DFT results

compound  space group  functional  volume of the unit cell [Å³]  number of formula units Z
intermetallic Zr₂MgAl  No. 65  DFT-PBEsol  159.4  2